First-principles data

YHf4Ni5 (P4/mmm)
functional: r2SCAN meta-GGA
volume of the unit cell: 163.9 Å³
number of formula units Z: 1

Hf2SO (P-6m2)
functional: MACE-MPA-0+D3(BJ) (machine-learned potential)
cell volume (Z = 1): 55.67 Å³

wurtzite ZnSe (P63mc)
functional: DFT (PBEsol)
unit cell volume: 89.31 Å³
number of formula units Z: 2

K4CdPd3O8 (C2/m)
functional: r2SCAN meta-GGA
conventional cell volume: 447.4 Å³
number of formula units Z: 2

GdCuW2O8 (P-1)
functional: r2SCAN+U
volume of the unit cell: 302.9 Å³
number of atoms in the cell: 24
volume per atom: 12.62 Å³

Cs2CaZn2S4 (C2/m)
functional: r2SCAN+SOC
conventional cell volume (18 atoms): 480.7 Å³

La2Ni7Al3 (P2/m)
functional: r2SCAN meta-GGA
unit cell volume: 182.5 Å³
number of formula units Z: 1

Np3Te4 (I-43d)
functional: MACE-MPA-0 (machine-learned potential)
cell volume V: 800.8 Å³
number of formula units Z: 4

TaNb2Te6H3 (Cm)
functional: DFT-LDA
unit cell volume: 456.7 Å³
number of formula units Z: 2
volume per atom: 19.03 Å³

Re3C (Cmcm)
functional: SevenNet-l3i5 (machine-learned potential)
volume of the conventional unit cell (16 atoms): 202.9 Å³

B2TeF6 (P3121)
functional: r2SCAN+rVV10
conventional cell volume: 481.4 Å³
number of atoms in the cell: 27
volume per atom: 17.83 Å³

V4C2AsSe (P-6m2)
functional: DFT (PBEsol)
unit cell volume (8 atoms): 93.30 Å³
volume per atom: 11.66 Å³

scheelite-type CaMoO4 (I41/a)
functional: LAK
conventional cell volume: 315.4 Å³
number of formula units Z: 4

Ba2ZrPbO6 (P4/mmm)
functional: DFT (PBEsol)
cell volume V (Z = 1): 150.6 Å³

AuCuSn8 (C222)
functional: DFT (PBE)
unit cell volume: 509.8 Å³
number of atoms in the cell: 20

Li5Ni3Co2O10 (P-1)
functional: r2SCAN+U
volume of the unit cell: 166.6 Å³
number of formula units Z: 1